First-principles data

- Sr3Ta2O8 (C2/c), (11-1) surface, ending in Sr (out of SrO) over O (out of SrO) and O: DFT (r2SCAN) depth of empty surface states below the conduction band minimum 0.35 eV, direction-averaged surface stress (tensile positive) 1.1 N/m